DFT results

Formula & Symmetry & System & Theory & Largest screened d-shell local moment in the paramagnetic phase [μ_B] & max. d-shell μ$_{inst}$ [μ_B] & Quasiparticle mass renormalization \\
\hline
tetragonal MnCu$_{4}$S$_{5}$ & I$\bar{4}$ & - & PBEsol+DMFT & 1.465 & 2.413 & 2.686 \\
monoclinic ZrVMo$_{2}$N$_{4}$ & P2/m & P2/m order with 44% unlike pairs & PBEsol+DMFT & 0.441 & 1.783 & 1.343 \\